Calculated properties

We ran DFT (PBEsol) on monoclinic Zn2Cu4SiGeS8 (Pm, no. 6) and found that its unit cell volume is 285.6 Å³ and its number of formula units Z is 1.
When tetragonal MoW2Sc (P4/nmm, no. 129) is calculated with r2SCAN meta-GGA, the unit cell volume (8 atoms) is 141.4 Å³.
When hexagonal WSe3 (P6/mmm, no. 191) is calculated with r2SCAN meta-GGA, the unit cell volume is 386.1 Å³ and the number of atoms in the cell is 12.
When cubic NiBiBa2O6 (Fm-3m, no. 225) is calculated with r2SCAN+U, the cell volume V is 554.4 Å³, the number of formula units Z is 4 and the volume per atom is 13.86 Å³.
When monoclinic VZrSe2Te2 (P2/m, no. 10) is calculated with r2SCAN+rVV10, the unit cell volume is 153.9 Å³ and the number of atoms in the cell is 6.
When hexagonal AgCo (P-6m2, no. 187) is calculated with DFT (PBEsol), the volume of the conventional unit cell (Z = 1) is 27.57 Å³ and the volume per atom is 13.79 Å³.
When cubic Fe2Gd (Fd-3m, no. 227) is calculated with DFT (PBEsol), the unit-cell volume (24 atoms) is 360.5 Å³.
When HgZn2S2Se (Imm2) is calculated with Stillinger-Weber (force field), the conventional cell volume (Z = 2) is 270.1 Å³ and the volume per atom is 22.51 Å³.
We ran r2SCAN+rVV10 on tetragonal V2SrO6 (I4/mmm, no. 139) and found that its unit cell volume (Z = 2) is 229.9 Å³ and its volume per atom is 12.77 Å³.
When orthorhombic Ta2HfGe6 (C222, no. 21) is calculated with PET-MAD-S 1.6 (machine-learned potential), the cell volume V is 295.7 Å³ and the number of formula units Z is 2.
We ran PET-OMat-S (machine-learned potential) on cubic YNi2 (Fd-3m, no. 227) and found that its unit-cell volume is 367.6 Å³ and its number of atoms in the cell is 24.
When cubic PtCo3 (Pm-3m, no. 221) is calculated with r2SCAN meta-GGA, the volume of the unit cell is 48.84 Å³ and the number of atoms in the cell is 4.
When orthorhombic HgGd2 (Pnma, no. 62) is calculated with r2SCAN+rVV10, the unit cell volume (Z = 4) is 334.9 Å³.
We ran SevenNet-l3i5 (machine-learned potential) on tetragonal PbSnZr2Ba4O12 (I4/mmm, no. 139) and found that its cell volume V is 618.1 Å³ and its number of atoms in the cell is 40.
We ran PET-OMAD-S (machine-learned potential) on tetragonal MoZrN2 (P4/mmm, no. 123) and found that its unit cell volume (4 atoms) is 42.96 Å³.
When monoclinic RbLi2PSe3S (Cm, no. 8) is calculated with DFT (PBEsol), the unit cell volume is 388.4 Å³, the number of atoms in the cell is 16 and the volume per atom is 24.28 Å³.